Computed values

Q: What does r2SCAN+U shifted to the HSE06 gap give for trigonal CoF9K3Zn2 (space group P-3m1)?
A: The n_∞ is 1.49, the electronic contribution to the dielectric constant is 2.23, the index of refraction at 589 nm is 1.50, the long-wavelength birefringence is 0.001, the birefringence Δn at 589 nm is 0.001 and the Abbe number is 82.

Task: estimate the r2SCAN with HSE06 band edges result for P_S in rhombohedral ErNaS2 (space group R-3m).
Answer: emission linewidth at room temperature for electron capture by the 0 charge state 0.40 eV

Task: estimate the r2SCAN result for Sr4IrAg3 (space group R-3m).
Answer: volume per atom 27.5 Å^3/atom

Task: estimate the r2SCAN+rVV10 result for hexagonal BaSb (space group P-62m) (remark: without LO-TO splitting).
Answer: highest-frequency Γ mode without LO–TO splitting 168 cm⁻¹